Computed values

We ran PBEsol on MnFePdNi (space group P4mm) and found that its unit cell volume (4 atoms) is 49.92 Å³.
When Al5Ti (space group Amm2, no. 38) is calculated with PBEsol, the unit cell volume (Z = 2) is 191.7 Å³.
When As4La5Sb (space group I4/mmm, no. 139) is calculated with r2SCAN, the volume of the unit cell is 617.5 Å³, the number of formula units Z is 2 and the volume per atom is 30.88 Å³.
When BaKSb (space group P6_3/mmc, no. 194) is calculated with PBEsol, the unit cell volume (6 atoms) is 224.4 Å³.